Simulation summary

Fe4N (tetrairon mononitride) (Pm-3m, cubic) by DFT (PBEsol) → unit cell volume 50.21 Å³, number of atoms in the cell 5